Calculated properties

Task: estimate the r2SCAN+U and HSE06 result for Ca3Fe2TiO8 (P2_1).
Answer: high-frequency dielectric constant ε∞ 4.46, ionic dielectric constant ε_ion 20.6, refractive index 2.11, birefringence δ 0.034, normal-incidence reflectance below the band gap 0.128 and electronic polarizability volume 21.5 Å³ per formula unit

Task: estimate the HSE06 result for Li2CoCl4 (P2/m).
Answer: high-frequency dielectric constant ε∞ 3.01, refractive index 1.73, birefringence δ 0.081, normal-incidence reflectance below the band gap 0.072 and electronic polarizability volume 12.8 Å³ per formula unit

Task: estimate the r²SCAN result for matsubaraite (Sr4Ti5Si4O22) (C2/m).
Answer: high-frequency dielectric constant ε∞ 3.99, ionic dielectric constant ε_ion 16.7, refractive index 2.00, birefringence δ 0.192, normal-incidence reflectance below the band gap 0.111 and electronic polarizability volume 50.8 Å³ per formula unit

Task: estimate the r2SCAN+U and HSE06 result for SrMo(BO3)2 (R-3).
Answer: high-frequency dielectric constant ε∞ 3.49, ionic dielectric constant ε_ion 6.36, refractive index 1.87, birefringence δ 0.199, normal-incidence reflectance below the band gap 0.091 and electronic polarizability volume 12.7 Å³ per formula unit

Q: What does RPBE give for Ca3ZrSi2O9 (P2_1/c)?
A: The high-frequency dielectric constant ε∞ is 3.24.

Q: What does HSE06 give for LiInRh4O8 (F-43m)?
A: The high-frequency dielectric constant ε∞ is 5.54, the refractive index is 2.35, the birefringence δ is 0.000, the normal-incidence reflectance below the band gap is 0.163 and the electronic polarizability volume is 23.2 Å³ per formula unit.

Task: estimate the HSE06, on the structure from r2SCAN+U result for Mg4VO5 (I4/m).
Answer: high-frequency dielectric constant ε∞ 3.34

Task: estimate the r2SCAN+U result for HfV2O7 (Pa-3).
Answer: high-frequency dielectric constant ε∞ 3.77

Task: estimate the HSE06 result for Nd3BeCrS7 (P63).
Answer: high-frequency dielectric constant ε∞ 6.60, refractive index 2.57, birefringence δ 0.068, normal-incidence reflectance below the band gap 0.193 and electronic polarizability volume 40.0 Å³ per formula unit

Q: What does HSE06 give for Pb4Zr3TiO12 (Cm)?
A: The high-frequency dielectric constant ε∞ is 5.24, the refractive index is 2.29, the birefringence δ is 0.074, the normal-incidence reflectance below the band gap is 0.154 and the electronic polarizability volume is 39.8 Å³ per formula unit.

Q: What does HSE06 give for stannous bromide (Pnma)?
A: The high-frequency dielectric constant ε∞ is 5.27, the refractive index is 2.30, the birefringence δ is 0.210, the normal-incidence reflectance below the band gap is 0.155 and the electronic polarizability volume is 13.1 Å³ per formula unit.

Q: What does HSE06 give for monazite lanthanum orthophosphate?
A: The high-frequency dielectric constant ε∞ is 3.17.

Task: estimate the HSE06 result for CuFeP2O7 (P1).
Answer: high-frequency dielectric constant ε∞ 4.07, refractive index 2.02, birefringence δ 0.580, normal-incidence reflectance below the band gap 0.114 and electronic polarizability volume 14.6 Å³ per formula unit

Task: estimate the HSE06 result for laurionite-type strontium hydroxide iodide.
Answer: high-frequency dielectric constant ε∞ 3.32, refractive index 1.82, birefringence δ 0.060, normal-incidence reflectance below the band gap 0.085 and electronic polarizability volume 9.31 Å³ per formula unit

Task: estimate the r2SCANh result for barium bromate (Fdd2).
Answer: high-frequency dielectric constant ε∞ 2.70, lowest optical phonon frequency at Γ 7 1/cm and highest optical phonon frequency for q → 0 including the nonanalytic term 897 1/cm

Task: estimate the r2SCAN and HSE06 result for NaCu(IO3)3 (P-1).
Answer: high-frequency dielectric constant ε∞ 3.58, ionic dielectric constant ε_ion 5.77, refractive index 1.89, birefringence δ 0.107, normal-incidence reflectance below the band gap 0.095 and electronic polarizability volume 23.0 Å³ per formula unit